Computed values

Q: What does r²SCAN give for the (11$\bar{1}$) face of Al$_{9}$Fe$_{2}$ (P2$_{1}$/c)?
A: The surface energy is 1.4 J/m2.

Task: estimate the SevenNet-l3i5 (machine-learned potential) result for the (11$\bar{2}$0) face of Al$_{4}$N$_{2}$PAs (P3m1) (8.8 Å thick layer).
Answer: surface energy 0.1 J/m2

Q: What does r²SCAN give for the (331) face of Gd$_{2}$Te$_{2}$O$_{7}$ (Fd$\bar{3}$m)?
A: The surface energy is 0.0 J/m2.

Task: estimate the r2SCAN+rVV10 result for the (100) face of β-platinum(II) iodide (terminated by I over Pt, I and I).
Answer: surface energy 0.2 J/m2

Q: What does r2SCAN+rVV10 give for the (10$\bar{1}$3) face of MoB$_{2}$S$_{4}$ (P$\bar{6}$m2) (remark: may be polar)?
A: The surface energy is 1.2 J/m2.

Task: estimate the r²SCAN result for the (111) face of GaZn$_{4}$Pt$_{5}$ (Pmmm).
Answer: surface energy 1.4 J/m2

Task: estimate the r2SCAN+rVV10 result for the (11$\bar{2}$0) face of BiLi$_{2}$CsBr$_{6}$ (R$\bar{3}$) (10.4 Å thick layer).
Answer: surface energy 0.2 J/m2

Task: estimate the r²SCAN result for the (110) surface of BaSrMgWO6 (F-43m).
Answer: surface energy 1.2 J/m2